Calculated properties

When Hf3 Ni1 Ru2 (No. 123) is calculated with PBEsol, the conventional cell volume (6 atoms) is 97.20 Å³ and the volume per atom is 16.20 Å³.

We ran r2SCAN on B1 K3 O3 (No. 176) and found that its conventional cell volume (14 atoms) is 328.4 Å³ and its volume per atom is 23.45 Å³.